Computed values

## SrCaSn2O6 (space group Pmc21, #26)
DFT (r2SCAN) results
Cv (T = 50 K): 29 J/(mol K)
Cv (T = 100 K): 88 J/(mol K)
Cv (T = 200 K): 163 J/(mol K)
Cv (T = 298 K): 199 J/(mol K)
Cv (T = 600 K): 234 J/(mol K)
Cv (T = 1000 K): 244 J/(mol K)

## Ca2Cu4GaSi3 (space group P4mm, #99)
DFT (r2SCAN) results
convex hull distance ΔE_hull: 11 meV atom⁻¹
cohesive energy of the solid: 4.06 eV/atom
Fermi-level density of states: 0.36 per eV per atom
bare Sommerfeld coefficient: 8.5 mJ/(mol K²)
theoretical density: 4.94 g/cc